Calculated properties

Formula; Symmetry; Theory; Unit cell volume (Z = 2) [Å³]
Li3PSe4; I-42m, no. 121; DFT-LDA; 342.6